Simulation summary

triclinic Y₃NCl₆ (P1̄)
functional: r²SCAN+rVV10
unit cell volume (20 atoms): 485.2 Å³
volume per atom: 24.26 Å³